Computed values

[DFT (r2SCAN)] BaLaBiO4 (barium lanthanum bismuth oxide) (Imma, no. 74): number of electrons in occupied 6s states per Bi atom = 1.8, band center ε_6s − E_VBM of occupied Bi states = -8.43 eV, number of electrons in occupied 6p states per Bi atom = 1.4, band center ε_6p − E_VBM of occupied Bi states = -3.66 eV, number of electrons in occupied 2p states per O atom = 5.0, band center ε_2p − E_VBM of occupied O states = -2.18 eV